| Formula | Symmetry | Theory | Result |
|---|---|---|---|
| NaLiTaNbO6 | R3 | DFT-PBE | volume of the conventional unit cell (hexagonal axes, 30 atoms) 350.5 Å³ |
| LaZrBi | No. 129 | rVV10 | volume of the conventional unit cell 179.9 Å³; number of formula units Z 2 |
| Ba2Ca2SiGeO8 | No. 6 | GAM | volume of the conventional unit cell 229.7 Å³; number of formula units Z 1 |
| Ti2TaNbCu8 | No. 12 | DFT-PBEsol | volume of the conventional unit cell 311.8 Å³; number of formula units Z 2 |